Computed values

crystal	symmetry	method	result
AgTeO4	P-1	r2SCAN	electron effective mass in a direction tilted 18 degrees from the c axis 2.0 mₑ; electron eff. mass (29° off the (100) normal) 4.2 mₑ; m_e* at 18° from [110] 9.8 mₑ
CdSnBrCl3	Cmcm	r2SCAN+rVV10	c-axis electron effective mass 0.20 mₑ; effective electron mass in the a direction 3.1 mₑ; effective electron mass in the b direction 4.3 mₑ
Tl2UBr4F2	C2/m	r2SCAN+U	m_e* at 15° from [10−1] 33 mₑ; effective electron mass in the b direction 44 mₑ
gadolinium indium iodide GdInI	P-3m1	r2SCAN+rVV10	m_e* in the ab plane 0.50 mₑ
iron palladium bromide FePdBr6	C2/m	r2SCAN+U+rVV10	m_e* at 2° from [10−1] 0.38 mₑ; m_e* at 2° from [101] 2.3 mₑ; effective electron mass in the b direction 3.1 mₑ
pyroxene SrCoGe2O6	-	r2SCAN+U	c-axis electron effective mass 0.37 mₑ; effective mass of electrons normal to the (100) plane 0.40 mₑ; effective electron mass in the b direction 0.43 mₑ
RbHgF	P4/nmm	r2SCAN+rVV10	m_e* in the ab plane 0.14 mₑ; c-axis electron effective mass 8.2 mₑ
C4H10N16O8	P-1	r2SCAN+rVV10	electron effective mass in a direction tilted 8 degrees from the a axis 3.3 mₑ; electron effective mass m_e* at 8° from the (001) normal 9.6 mₑ; effective mass of electrons (17° from the normal to the a–c plane) 41 mₑ
Li2YSbS4	Imma	r2SCAN	effective electron mass in the a direction 0.23 mₑ; c-axis electron effective mass 0.72 mₑ; effective electron mass in the b direction 1.1 mₑ
magnesium cadmium bromide MgCdBr4	C2/m	r2SCAN+rVV10	electron eff. mass (13° off the (100) normal) 0.48 mₑ; electron effective mass perpendicular to that direction 0.31 mₑ
Au2SiTe3	Cc	r2SCAN+rVV10	m_e* at 10° from [101] 0.33 mₑ; m_e* at 10° from [10−1] 0.83 mₑ; effective electron mass in the b direction 1.4 mₑ
C28H26N4O10S2	P-1	r2SCAN+rVV10	effective electron mass in the a direction 4.5 mₑ
rubidium copper bromide Rb2CuBr5	I4mm	r2SCAN+rVV10	m_e* in the ab plane 1.6 mₑ; c-axis electron effective mass 27 mₑ
cesium nickel palladium fluoride Cs2Ni3PdF12	R-3m	r2SCAN+U	m_e* in the ab plane 14 mₑ; c-axis electron effective mass 4.2 mₑ
Ba2VBr6	P21/c	r2SCAN+U+rVV10	effective electron mass in the b direction 5.0 mₑ; effective electron mass in the a direction 31 mₑ
Li4Sn3O8	R-3m	r2SCAN	m_e* in the ab plane 0.35 mₑ; c-axis electron effective mass 0.51 mₑ
lithium cerium neptunium sulfide Li3Ce3NpS8	R-3m	r2SCAN	m_e* in the ab plane 4.4 mₑ; c-axis electron effective mass 31 mₑ
CuV3(PO4)6	R3	r2SCAN	c-axis electron effective mass 43 mₑ
WOF3	P212121	r2SCAN+U	effective electron mass in the b direction 0.46 mₑ
KTlO2	R-3m	r2SCAN	m_e* in the ab plane 0.31 mₑ; c-axis electron effective mass 0.40 mₑ
barium mercury oxide BaHgO2	R-3m	r2SCAN	m_e* in the ab plane 0.87 mₑ; c-axis electron effective mass 0.44 mₑ
brackebuschite (Pb2MnV2O8(OH))	-	r2SCAN+U	effective electron mass in the b direction 1.9 mₑ; electron effective mass m_e* at 10° from the (001) normal 12 mₑ; electron effective mass in a direction tilted 10 degrees from the a axis 31 mₑ
Cu2HfTe2Se	C2/m	r2SCAN	effective electron mass in the b direction 0.38 mₑ; electron eff. mass (8° off the (100) normal) 1.4 mₑ; electron effective mass in a direction tilted 8 degrees from the c axis 3.4 mₑ
DyAl3C3	P63/mmc	r2SCAN	m_e* in the ab plane 0.25 mₑ; c-axis electron effective mass 0.59 mₑ
intermetallic Cs3KAu2Bi2	Pm	r2SCAN+rVV10	effective electron mass in the b direction 0.29 mₑ; m_e* at 2° from [101] 0.34 mₑ; m_e* at 6° from [10−1] 0.37 mₑ
BaCeCuSe2S	Cmcm	r2SCAN+rVV10	effective electron mass in the a direction 0.42 mₑ; effective electron mass in the b direction 0.67 mₑ; c-axis electron effective mass 0.97 mₑ
Tb-AV-22 (K3TbSi3O8(OH)2)	-	r2SCAN	effective electron mass in the b direction 0.46 mₑ; c-axis electron effective mass 0.50 mₑ; effective electron mass in the a direction 0.51 mₑ
Sc2O2Se	Fddd	r2SCAN	c-axis electron effective mass 0.70 mₑ; effective electron mass in the b direction 1.6 mₑ; effective electron mass in the a direction 1.6 mₑ
YSbI6	C2	r2SCAN+rVV10	m_e* at 5° from [101] 0.61 mₑ; effective electron mass in the b direction 2.1 mₑ; m_e* at 5° from [10−1] 3.3 mₑ
RaCoPoO6	C2	r2SCAN+U	electron eff. mass (10° off the (100) normal) 5.4 mₑ; effective electron mass in the b direction 20 mₑ; electron effective mass in a direction tilted 10 degrees from the c axis 22 mₑ
C4H2O4	P21/m	r2SCAN+rVV10	electron effective mass m_e* at 6° from the (001) normal 1.3 mₑ; electron effective mass in a direction tilted 6 degrees from the a axis 1.6 mₑ; effective electron mass in the b direction 2.3 mₑ
C5H4O3	P212121	r2SCAN+rVV10	effective electron mass in the a direction 1.9 mₑ; effective electron mass in the b direction 15 mₑ; c-axis electron effective mass 27 mₑ